{"formula": "trigonal Ga₂InN₃", "sg": "P3̄m1, #164", "xc": "HSE06", "computed band gap [eV]": 1.70}
{"formula": "cubic ordered Mg₂Sn₀.₂₅Ge₀.₇₅", "sg": "Pm3̄m, #221", "xc": "PBEsol", "computed band gap [eV]": 0.00}